DFT results

compound	symmetry	system	functional	remark	result
fergusonite HoTaO4	C2/c	Co at the Ta position (Co_Ta)	r2SCAN with HSE06 band edges	-	zero phonon line (electron capture at charge -1) 3.31 eV; relaxation energy (electron capture at charge -1) 0.89 eV; mean phonon energy (electron capture at charge -1) 69 meV; lower bound on the Huang Rhys factor (electron capture at charge -1) 12.9; classical barrier to nonradiative capture (electron capture at charge -1) 1.65 eV; emission peak if radiative (electron capture at charge -1) 2.42 eV
rhombohedral BiAlO3	R3c	interstitial O	r2SCAN with HSE06 band edges	further charges may be stable	zero phonon line (hole capture at charge -2) 2.33 eV; relaxation energy (hole capture at charge -2) 1.37 eV; mean phonon energy (hole capture at charge -2) 34 meV; lower bound on the Huang Rhys factor (hole capture at charge -2) 40.2; classical barrier to nonradiative capture (hole capture at charge -2) 0.17 eV; emission peak if radiative (hole capture at charge -2) 0.97 eV
ordered Mg0.75Zn0.25Se	P-43m	Li at the Zn position (Li_Zn)	r2SCAN+rVV10 with HSE06 band edges	further charges may be stable	zero phonon line (electron capture at charge 0) 2.44 eV; relaxation energy (electron capture at charge 0) 0.73 eV; mean phonon energy (electron capture at charge 0) 26 meV; lower bound on the Huang Rhys factor (electron capture at charge 0) 27.4; classical barrier to nonradiative capture (electron capture at charge 0) 1.01 eV; emission peak if radiative (electron capture at charge 0) 1.71 eV
zinc-blende BeSe	-	Cu at the Be position (Cu_Be)	r2SCAN with HSE06 band edges	further charges may be stable	zero phonon line (electron capture at charge 0) 1.84 eV; relaxation energy (electron capture at charge 0) 0.21 eV; mean phonon energy (electron capture at charge 0) 61 meV; lower bound on the Huang Rhys factor (electron capture at charge 0) 3.5; classical barrier to nonradiative capture (electron capture at charge 0) 3.10 eV; emission peak if radiative (electron capture at charge 0) 1.63 eV
Zn4Se3S	P-43m	Se on Zn's site	r2SCAN with HSE06 band edges	further charges may be stable	zero phonon line (hole capture at charge -2) 1.89 eV; relaxation energy (hole capture at charge -2) 0.60 eV; mean phonon energy (hole capture at charge -2) 16 meV; lower bound on the Huang Rhys factor (hole capture at charge -2) 38.5; classical barrier to nonradiative capture (hole capture at charge -2) 0.69 eV; emission peak if radiative (hole capture at charge -2) 1.29 eV
ScI3	R-3	I interstitial (I_i)	r2SCAN+rVV10 with HSE06 band edges	-	zero phonon line (electron capture at charge 0) 1.38 eV; relaxation energy (electron capture at charge 0) 0.45 eV; mean phonon energy (electron capture at charge 0) 20 meV; lower bound on the Huang Rhys factor (electron capture at charge 0) 23.1; classical barrier to nonradiative capture (electron capture at charge 0) 0.47 eV; emission peak if radiative (electron capture at charge 0) 0.92 eV
ordered Sr0.5Ca0.5Se	P4/nmm	Sr vacancy (V_Sr)	r2SCAN+rVV10 with HSE06 band edges	-	zero phonon line (electron capture at charge -1) 2.00 eV
Ba2(BO3)Br	P-3m1	Be at the B position (Be_B)	r2SCAN with HSE06 band edges	further charges may be stable	zero phonon line (electron capture at charge 0) 3.53 eV; relaxation energy (electron capture at charge 0) 1.20 eV; mean phonon energy (electron capture at charge 0) 63 meV; lower bound on the Huang Rhys factor (electron capture at charge 0) 19.1; classical barrier to nonradiative capture (electron capture at charge 0) 1.14 eV; emission peak if radiative (electron capture at charge 0) 2.33 eV
SrGaTaO5	C2/c	N at the O position (N_O), site 8f at 0.1 0.2 0.6	r2SCAN with HSE06 band edges	-	zero phonon line (electron capture at charge 0) 3.23 eV; relaxation energy (electron capture at charge 0) 1.39 eV; mean phonon energy (electron capture at charge 0) 55 meV; lower bound on the Huang Rhys factor (electron capture at charge 0) 25.6; classical barrier to nonradiative capture (electron capture at charge 0) 0.61 eV; emission peak if radiative (electron capture at charge 0) 1.84 eV
haidingerite (CaHAsO4·H2O)	-	Si at the As position (Si_As)	r2SCAN+rVV10 with HSE06 band edges	further charges may be stable	zero phonon line (electron capture at charge 0) 4.72 eV; relaxation energy (electron capture at charge 0) 1.36 eV; mean phonon energy (electron capture at charge 0) 87 meV; lower bound on the Huang Rhys factor (electron capture at charge 0) 15.7; classical barrier to nonradiative capture (electron capture at charge 0) 2.09 eV; emission peak if radiative (electron capture at charge 0) 3.37 eV
zinc-blende AlP	-	P vacancy (V_P)	r2SCAN with HSE06 band edges	-	zero phonon line (hole capture at charge 0) 1.80 eV; relaxation energy (hole capture at charge 0) 0.38 eV; mean phonon energy (hole capture at charge 0) 33 meV; lower bound on the Huang Rhys factor (hole capture at charge 0) 11.5; classical barrier to nonradiative capture (hole capture at charge 0) 1.35 eV; emission peak if radiative (hole capture at charge 0) 1.42 eV
RhF3	R-3c	O at the F position (O_F)	r2SCAN with HSE06 band edges	-	zero phonon line (hole capture at charge -1) 2.59 eV; relaxation energy (hole capture at charge -1) 0.13 eV; emission peak if radiative (hole capture at charge -1) 2.46 eV; emission width at 300 K (hole capture at charge -1) 0.19 eV
Y6WO12	R-3	O interstitial (O_i)	r2SCAN with HSE06 band edges	-	zero phonon line (hole capture at charge -1) 2.27 eV; relaxation energy (hole capture at charge -1) 1.97 eV
Rb4ThMo4O16	C2/c	Y at the Th position (Y_Th)	r2SCAN with HSE06 band edges	-	zero phonon line (electron capture at charge 0) 3.71 eV; relaxation energy (electron capture at charge 0) 1.36 eV; mean phonon energy (electron capture at charge 0) 52 meV; classical barrier to nonradiative capture (electron capture at charge 0) 1.02 eV; emission peak if radiative (electron capture at charge 0) 2.35 eV; emission width at 300 K (electron capture at charge 0) 0.72 eV
CsK2Ho(PO4)2	P-3m1	N at the O position (N_O), site 6i at 0.18 0.82 0.66	r2SCAN with HSE06 band edges	-	zero phonon line (electron capture at charge 0) 4.08 eV; relaxation energy (electron capture at charge 0) 1.32 eV; mean phonon energy (electron capture at charge 0) 74 meV; lower bound on the Huang Rhys factor (electron capture at charge 0) 17.8; classical barrier to nonradiative capture (electron capture at charge 0) 1.45 eV; emission peak if radiative (electron capture at charge 0) 2.76 eV
AgAuO2	P21/c	N on O's site	r2SCAN with HSE06 band edges	-	zero phonon line (hole capture at charge -1) 1.36 eV; relaxation energy (hole capture at charge -1) 0.15 eV; mean phonon energy (hole capture at charge -1) 36 meV; lower bound on the Huang Rhys factor (hole capture at charge -1) 4.0; classical barrier to nonradiative capture (hole capture at charge -1) 2.53 eV; emission peak if radiative (hole capture at charge -1) 1.21 eV
orthorhombic GeSe	-	As at the Ge position (As_Ge)	r2SCAN+rVV10 with HSE06 band edges	-	zero phonon line (hole capture at charge -1) 0.81 eV
CaGeSiO5	C2/c	antisite Si on the Ge sublattice (Si_Ge)	r2SCAN with HSE06 band edges	-	zero phonon line (electron capture at charge +1) 4.50 eV; relaxation energy (electron capture at charge +1) 1.36 eV; mean phonon energy (electron capture at charge +1) 73 meV; lower bound on the Huang Rhys factor (electron capture at charge +1) 18.5; classical barrier to nonradiative capture (electron capture at charge +1) 1.81 eV; emission peak if radiative (electron capture at charge +1) 3.14 eV
BiScTe3	R3m	vanadium at the Sc position	r2SCAN+rVV10 with HSE06 band edges	-	zero phonon line (electron capture at charge 0) 1.05 eV; relaxation energy (electron capture at charge 0) 0.14 eV; mean phonon energy (electron capture at charge 0) 20 meV; lower bound on the Huang Rhys factor (electron capture at charge 0) 7.3; classical barrier to nonradiative capture (electron capture at charge 0) 1.44 eV; emission peak if radiative (electron capture at charge 0) 0.91 eV
Al4SiO8	C2/m	Si interstitial (Si_i)	r2SCAN with HSE06 band edges	-	zero phonon line (hole capture at charge -1) 5.85 eV; relaxation energy (hole capture at charge -1) 1.49 eV; mean phonon energy (hole capture at charge -1) 74 meV; lower bound on the Huang Rhys factor (hole capture at charge -1) 20.2; classical barrier to nonradiative capture (hole capture at charge -1) 3.18 eV; emission peak if radiative (hole capture at charge -1) 4.36 eV
Ca2Ta2O7	C2/m	N on O's site, site 2c at 0 0 0.5	r2SCAN with HSE06 band edges	further charges may be stable	zero phonon line (electron capture at charge 0) 3.95 eV; relaxation energy (electron capture at charge 0) 1.07 eV; mean phonon energy (electron capture at charge 0) 57 meV; lower bound on the Huang Rhys factor (electron capture at charge 0) 18.8; emission peak if radiative (electron capture at charge 0) 2.88 eV
Ba2Mg(BO3)2	R-3m	Si on B's site	r2SCAN with HSE06 band edges	-	zero phonon line (hole capture at charge 0) 3.33 eV; relaxation energy (hole capture at charge 0) 1.73 eV; mean phonon energy (hole capture at charge 0) 77 meV; lower bound on the Huang Rhys factor (hole capture at charge 0) 22.4; emission peak if radiative (hole capture at charge 0) 1.59 eV
ZnInGaO4	R3m	K at the In position (K_In)	r2SCAN with HSE06 band edges	further charges may be stable	zero phonon line (electron capture at charge -1) 1.79 eV; mean phonon energy (electron capture at charge -1) 47 meV; classical barrier to nonradiative capture (electron capture at charge -1) 0.24 eV
SrCrO4	I41/a	Tm at the Sr position (Tm_Sr)	r2SCAN with HSE06 band edges	further charges may be stable	zero phonon line (hole capture at charge 0) 2.85 eV; relaxation energy (hole capture at charge 0) 0.87 eV; mean phonon energy (hole capture at charge 0) 78 meV; lower bound on the Huang Rhys factor (hole capture at charge 0) 11.1; classical barrier to nonradiative capture (hole capture at charge 0) 1.12 eV; emission peak if radiative (hole capture at charge 0) 1.98 eV